First-principles data

r2SCAN predicts that KBaCu4S4 in Cmmm, #65 has a unit cell volume of 379.8 Å³ and a number of atoms in the cell of 20.
r2SCAN gives Cu4Au7Ge in P4/mmm a unit cell volume (12 atoms) of 185.2 Å³.
HISS gives VCu3 in P63/mmc, #194 (remark: not the ground state) a unit cell volume of 106.9 Å³ and a number of formula units Z of 2.
SCAN gives TaTi2Al6 in C222 a unit cell volume (18 atoms) of 296.1 Å³ and a volume per atom of 16.45 Å³.
MACE-MPA-0+D3(BJ) (machine-learned potential) gives ordered HgAl0.5In1.5Te4 in C2, #5 a unit cell volume of 961.1 Å³ and a number of atoms in the cell of 28.
HSE06 gives cubic TiS2 a unit cell volume of 938.8 Å³ and a number of atoms in the cell of 48.
r2SCAN predicts that HfSiS in P4/nmm, #129 has a unit cell volume (Z = 2) of 99.78 Å³ and a volume per atom of 16.63 Å³.
PBEsol predicts that TaV4Ga3 in Immm has a unit cell volume (Z = 2) of 224.9 Å³.
PBEsol predicts that CaC4O4 in I41/amd, #141 has a unit cell volume of 484.7 Å³, a number of formula units Z of 4 and a volume per atom of 13.46 Å³.
PET-OMat-S (machine-learned potential) predicts that Ti2Cu2GeSiSb2 in P-4m2 has a unit cell volume of 136.6 Å³ and a number of formula units Z of 1.
SevenNet-l3i5 (machine-learned potential) gives BaSrCrTaO6 in F-43m, #216 (remark: not the ground state) a unit cell volume (40 atoms) of 526.6 Å³.
r2SCAN gives Nb2Co2GeSi in Pmc21, #26 a unit cell volume of 162.6 Å³ and a number of formula units Z of 2.